First-principles data

With PBEsol+DMFT, we obtain for ordered Mo0.5W0.5Ir2Ga [P4/mmm, No. 123] a coefficient of the T-linear term in the electronic heat capacity of 3.448 mJ/(mol K²).

With PBEsol+DMFT, we obtain for Zr2NbC2N [I4/mmm, No. 139] a coefficient of the T-linear term in the electronic heat capacity of 4.686 mJ/(mol K²).

With PBEsol+DMFT, we obtain for NbVS3Te [P3m1] a coefficient of the T-linear term in the electronic heat capacity of 34.656 mJ/(mol K²).

With PBEsol+DMFT, we obtain for the (10-10) surface of YNb2B6 [P6/mmm] (4.7 Å film) a coefficient of the T-linear term in the electronic heat capacity of 12.258 mJ/(mol K²).